[r2SCAN] rhombohedral VTiC2 in No. 166: shear modulus = 217 GPa, Young's modulus = 522 GPa
[r2SCAN] SiO2 in Fd-3m: shear modulus = 58 GPa, Young's modulus = 154 GPa [experiment: SiO2 (amorphous): Young's modulus 70 GPa (bulk); SiO2 (amorphous, fused silica): shear modulus 31.2 GPa (listed as c44 of the isotropic solid)]
[r2SCAN] rhombohedral CdHgK4AsP in No. 160: shear modulus = 9 GPa, Young's modulus = 23 GPa
[r2SCAN+rVV10] Cu3AsTe4 in I-42m: shear modulus = 22 GPa, Young's modulus = 59 GPa